crystal; symmetry; theory; result
C4H7NO5; P2_12_12_1, no. 19; r2SCAN+rVV10; "b-axis hole mass m_h,b 7.2 m₀; effective hole mass parallel to a 13 m₀; m_h* along c 29 m₀"
MoYRa2O6; Immm, no. 71; r2SCAN+U; "m_h* along c 2.5 m₀; b-axis hole mass m_h,b 3.9 m₀; effective hole mass parallel to a 5.2 m₀"
TaHfN3; Pnma, no. 62; r2SCAN meta-GGA; "m_h* along c 0.34 m₀; effective hole mass parallel to a 0.46 m₀; b-axis hole mass m_h,b 1.2 m₀"
V2AcCs3S8; P-3m1, no. 164; r2SCAN+rVV10; "ab-plane hole mass 1.8 m₀; m_h* along c 2.3 m₀"
Sr2Si2Se5; P2_1/c, no. 14; r2SCAN+rVV10; "effective mass of holes in a direction inclined at 4° to [10−1] 0.67 m₀; effective mass of holes in a direction inclined at 22° to [101] 1.7 m₀; b-axis hole mass m_h,b 9.4 m₀"
PdPbP2O7; Pnma, no. 62; r2SCAN meta-GGA; b-axis hole mass m_h,b 0.35 m₀
NiPd2O6Se; C2/c, no. 15; r2SCAN+U; "m_h* along c 1.2 m₀; b-axis hole mass m_h,b 1.3 m₀; hole effective mass along a* 22 m₀"
VBiBa2O6; Cmc2_1, no. 36; r2SCAN meta-GGA; "m_h* along c 1.9 m₀; b-axis hole mass m_h,b 22 m₀; effective hole mass parallel to a 33 m₀"
C6H11Cd2Cl5N2O3; P-1; r2SCAN+rVV10; effective hole mass parallel to a 0.71 m₀
Ca3SeS2; P-3m1; r2SCAN meta-GGA; "ab-plane hole mass 0.72 m₀; m_h* along c 1.4 m₀"
KH2PO4; Fdd2, no. 43; r2SCAN meta-GGA; "effective hole mass parallel to a 9.4 m₀; m_h* along c 18 m₀; b-axis hole mass m_h,b 40 m₀"
Au2Na4AsP; Amm2, no. 38; r2SCAN meta-GGA; "effective hole mass parallel to a 0.17 m₀; m_h* along c 1.4 m₀; b-axis hole mass m_h,b 1.6 m₀"
Cu2Sr4O7; P2_1/c, no. 14; r2SCAN meta-GGA; "b-axis hole mass m_h,b 1.0 m₀; hole eff. mass (10° from c) 1.9 m₀; effective hole mass along a direction tilted 10° from the normal to the b–c plane 12 m₀"
EuRb2Cl4; I4/mmm, no. 139; r2SCAN+rVV10; ab-plane hole mass 14 m₀
Er2HoRb3O6; C2/m, no. 12; r2SCAN meta-GGA; "effective hole mass parallel to a 1.9 m₀; b-axis hole mass m_h,b 1.9 m₀; m_h* (⊥ ab plane) 3.5 m₀"
NpLiKSe3; P2_1/m, no. 11; r2SCAN+rVV10; "[101] hole mass 1.7 m₀; b-axis hole mass m_h,b 2.6 m₀; [10−1] hole mass 19 m₀"
CH8N3O4PS; C2/c; r2SCAN+rVV10; "m_h* along c 3.4 m₀; b-axis hole mass m_h,b 4.8 m₀"
Tl2S3; Cmc21; r2SCAN+rVV10; "effective hole mass parallel to a 1.2 m₀; b-axis hole mass m_h,b 1.5 m₀; m_h* along c 2.5 m₀"
La2AgScTe5; Cmc21; r2SCAN+rVV10; "effective hole mass parallel to a 0.19 m₀; m_h* along c 0.63 m₀; b-axis hole mass m_h,b 1.0 m₀"
BaLaInO4; Pca21; r2SCAN meta-GGA; "b-axis hole mass m_h,b 0.80 m₀; m_h* along c 1.0 m₀"
PuNa2Te3; C2/m, no. 12; r2SCAN+rVV10; "b-axis hole mass m_h,b 2.6 m₀; hole band mass in a direction inclined at 2° to [100] 3.5 m₀; hole effective mass at 2° from the normal to the ab plane 17 m₀"
Bi2Sr3Te2S4; R-3m, no. 166; r2SCAN+rVV10; "ab-plane hole mass 1.1 m₀; m_h* along c 7.0 m₀"
Ba3(BO3)2; Pnnm; r2SCAN meta-GGA; "m_h* along c 1.6 m₀; effective hole mass parallel to a 3.3 m₀; b-axis hole mass m_h,b 5.2 m₀"
YPSe3S; P-1, no. 2; r2SCAN+rVV10; "hole effective mass at 2° from the normal to the ac plane 0.97 m₀; effective mass of holes in a direction inclined at 20° to [101] 2.0 m₀; effective hole mass along a direction tilted 22° from the normal to the b–c plane 6.9 m₀"
Rb2Mg3GeP4; C222; r2SCAN+rVV10; "b-axis hole mass m_h,b 0.63 m₀; effective hole mass parallel to a 1.0 m₀; m_h* along c 1.8 m₀"
C12H9BrN2; P-1, no. 2; r2SCAN+rVV10; "effective mass of holes in a direction inclined at 14° to [1−11] 7.6 m₀; effective mass of holes at 5° to the b-axis 16 m₀; effective hole mass along a direction tilted 18° from the normal to the b–c plane 30 m₀"
IrK2Cl4F2; I4/mmm, no. 139; r2SCAN meta-GGA; "ab-plane hole mass 5.4 m₀; m_h* along c 3.0 m₀"
CuGdO2; P6_3/mmc, no. 194; r2SCAN meta-GGA; "ab-plane hole mass 4.4 m₀; m_h* along c 9.9 m₀"
LaSbO4; I4_1/a, no. 88; r2SCAN meta-GGA; "ab-plane hole mass 6.7 m₀; m_h* along c 12 m₀"
K2Zn(SeO4)2·6H2O; P21/c; r2SCAN meta-GGA; "hole band mass in a direction inclined at 9° to [100] 4.8 m₀; hole effective mass at 9° from the normal to the ab plane 11 m₀; b-axis hole mass m_h,b 27 m₀"
BaBe2AsP; I4mm; r2SCAN meta-GGA; "ab-plane hole mass 0.27 m₀; m_h* along c 1.1 m₀"
Fe2(HPO3)3; P63/m; r2SCAN+U; "ab-plane hole mass 18 m₀; m_h* along c 8.3 m₀"